{"compound": "Ni2HgAl3 intermetallic", "space_group": "R-3m", "method": "r²SCAN, quasi-harmonic to first order, at constant pressure, with the electrons' part, if any", "r2SCAN-calculated heat capacity Cp at 300 K [J/(mol K)]": 138.6}
{"compound": "V2CrGa intermetallic", "space_group": "F-43m", "method": "r²SCAN, quasi-harmonic to first order, at constant pressure, with the electrons' part, if any", "r2SCAN-calculated heat capacity Cp at 300 K [J/(mol K)]": 94.8}
{"compound": "tavorite V(PO4)F", "method": "r²SCAN+rVV10, quasi-harmonic to first order, at constant pressure, with the electrons' part, if any", "r2SCAN-calculated heat capacity Cp at 300 K [J/(mol K)]": 116.2}
{"compound": "gallium vanadium oxide GaVO4", "space_group": "P2/c", "method": "r²SCAN, quasi-harmonic to first order, at constant pressure, with the electrons' part, if any", "r2SCAN-calculated heat capacity Cp at 300 K [J/(mol K)]": 107.4}
{"compound": "O1 S1 Si1", "space_group": "I41/a", "method": "r²SCAN, quasi-harmonic to first order, at constant pressure, with the electrons' part, if any", "r2SCAN-calculated heat capacity Cp at 300 K [J/(mol K)]": 53.1}
{"compound": "AlB2-type TaB2", "space_group": "P6/mmm", "method": "r²SCAN, quasi-harmonic to first order, at constant pressure, with the electrons' part, if any", "r2SCAN-calculated heat capacity Cp at 300 K [J/(mol K)]": 51.0, "experiment": "heat capacity 48.12 J/(mol K) (AlB2 type)"}
{"compound": "phenakite (Be2SiO4)", "method": "r²SCAN, quasi-harmonic to first order, at constant pressure, with the electrons' part, if any", "r2SCAN-calculated heat capacity Cp at 300 K [J/(mol K)]": 95.9, "experiment": "heat capacity 95.8 J/(mol K) (phenakite, 298 K)"}
{"compound": "gallium vanadium fluoride GaVF6", "space_group": "R-3", "method": "r²SCAN+rVV10, quasi-harmonic to first order, at constant pressure, with the electrons' part, if any", "r2SCAN-calculated heat capacity Cp at 300 K [J/(mol K)]": 163.2}
{"compound": "Ge1 Sc1 Si1", "space_group": "Cmcm", "method": "r²SCAN, quasi-harmonic to first order, at constant pressure, with the electrons' part, if any", "r2SCAN-calculated heat capacity Cp at 300 K [J/(mol K)]": 70.2}
{"compound": "Ga2 O5 Si1", "space_group": "Pnnm", "method": "r²SCAN, quasi-harmonic to first order, at constant pressure, with the electrons' part, if any", "r2SCAN-calculated heat capacity Cp at 300 K [J/(mol K)]": 136.8}
{"compound": "3R-CuAlO2", "method": "r²SCAN, quasi-harmonic to first order, at constant pressure, with the electrons' part, if any", "r2SCAN-calculated heat capacity Cp at 300 K [J/(mol K)]": 70.8}
{"compound": "post-perovskite CaPtO3", "method": "r²SCAN, quasi-harmonic to first order, at constant pressure, with the electrons' part, if any", "r2SCAN-calculated heat capacity Cp at 300 K [J/(mol K)]": 95.5}
{"compound": "Li3Al2 intermetallic", "space_group": "R-3m", "method": "r²SCAN, quasi-harmonic to first order, at constant pressure, with the electrons' part, if any", "r2SCAN-calculated heat capacity Cp at 300 K [J/(mol K)]": 112.0}
{"compound": "Ca2YTh3Sb6", "space_group": "C2/m", "method": "r²SCAN, quasi-harmonic to first order, at constant pressure, with the electrons' part, if any", "r2SCAN-calculated heat capacity Cp at 300 K [J/(mol K)]": 296}
{"compound": "H1 N1 O1 Sn1", "space_group": "C2/m", "method": "r²SCAN+rVV10, quasi-harmonic to first order, at constant pressure, with the electrons' part, if any", "r2SCAN-calculated heat capacity Cp at 300 K [J/(mol K)]": 59.6}
{"compound": "gold titanium nitride Au2Ti4N3", "space_group": "P-3m1", "method": "r²SCAN, quasi-harmonic to first order, at constant pressure, with the electrons' part, if any", "r2SCAN-calculated heat capacity Cp at 300 K [J/(mol K)]": 188.1}
{"compound": "nickel silicide Ni8Si", "space_group": "I4/mmm", "method": "r²SCAN, quasi-harmonic to first order, at constant pressure, with the electrons' part, if any", "r2SCAN-calculated heat capacity Cp at 300 K [J/(mol K)]": 214.2}
{"compound": "LiCuAl intermetallic", "space_group": "P3m1", "method": "r²SCAN, quasi-harmonic to first order, at constant pressure, with the electrons' part, if any", "r2SCAN-calculated heat capacity Cp at 300 K [J/(mol K)]": 67.2}
{"compound": "CaGeTe2", "space_group": "Pm", "method": "r²SCAN+rVV10, quasi-harmonic to first order, at constant pressure, with the electrons' part, if any", "r2SCAN-calculated heat capacity Cp at 300 K [J/(mol K)]": 97.6}
{"compound": "C3 N2 Zr5", "space_group": "R-3m", "method": "r²SCAN, quasi-harmonic to first order, at constant pressure, with the electrons' part, if any", "r2SCAN-calculated heat capacity Cp at 300 K [J/(mol K)]": 195}
{"compound": "As4 Ca4 F1 K1 Na4 O16", "space_group": "P1", "method": "r²SCAN, quasi-harmonic to first order, at constant pressure, with the electrons' part, if any", "r2SCAN-calculated heat capacity Cp at 300 K [J/(mol K)]": 600}
{"compound": "CrVO4-type InVO4", "method": "r²SCAN, quasi-harmonic to first order, at constant pressure, with the electrons' part, if any", "r2SCAN-calculated heat capacity Cp at 300 K [J/(mol K)]": 110.4}
{"compound": "Sm3Au3Bi4 intermetallic", "space_group": "I-43d", "method": "r²SCAN, quasi-harmonic to first order, at constant pressure, with the electrons' part, if any", "r2SCAN-calculated heat capacity Cp at 300 K [J/(mol K)]": 252}
{"compound": "tantalum silicide TaSi2", "space_group": "Fddd", "method": "r²SCAN, quasi-harmonic to first order, at constant pressure, with the electrons' part, if any", "r2SCAN-calculated heat capacity Cp at 300 K [J/(mol K)]": 66.0, "experiment": "TaSi2 (P6222): heat capacity 65.34 J/(mol K) (298.15 K)"}
{"compound": "lithium carbide Li2C2", "space_group": "Immm", "method": "r²SCAN+rVV10, quasi-harmonic to first order, at constant pressure, with the electrons' part, if any", "r2SCAN-calculated heat capacity Cp at 300 K [J/(mol K)]": 77.2, "experiment": "heat capacity 17 cal/(mol K)"}
{"compound": "olivine-type CaYGaO4", "method": "r²SCAN, quasi-harmonic to first order, at constant pressure, with the electrons' part, if any", "r2SCAN-calculated heat capacity Cp at 300 K [J/(mol K)]": 139.3}
{"compound": "titanium tantalum carbide Ti4Ta2C5", "space_group": "C2/m", "method": "r²SCAN, quasi-harmonic to first order, at constant pressure, with the electrons' part, if any", "r2SCAN-calculated heat capacity Cp at 300 K [J/(mol K)]": 199}
{"compound": "N2 O3 Ti3", "space_group": "Cmcm", "method": "r²SCAN, quasi-harmonic to first order, at constant pressure, with the electrons' part, if any", "r2SCAN-calculated heat capacity Cp at 300 K [J/(mol K)]": 145.6}
{"compound": "carlfriesite (CaTe3O8)", "method": "r²SCAN, quasi-harmonic to first order, at constant pressure, with the electrons' part, if any", "r2SCAN-calculated heat capacity Cp at 300 K [J/(mol K)]": 230}
{"compound": "Al3 N1 O3", "space_group": "P63/m", "method": "r²SCAN, quasi-harmonic to first order, at constant pressure, with the electrons' part, if any", "r2SCAN-calculated heat capacity Cp at 300 K [J/(mol K)]": 110.6}
{"compound": "chromium iron silicide CrFeSi2", "space_group": "P21", "method": "r²SCAN, quasi-harmonic to first order, at constant pressure, with the electrons' part, if any", "r2SCAN-calculated heat capacity Cp at 300 K [J/(mol K)]": 87.6}
{"compound": "Sc6Fe16Ga7 intermetallic", "space_group": "Fm-3m", "method": "r²SCAN, quasi-harmonic to first order, at constant pressure, with the electrons' part, if any", "r2SCAN-calculated heat capacity Cp at 300 K [J/(mol K)]": 696}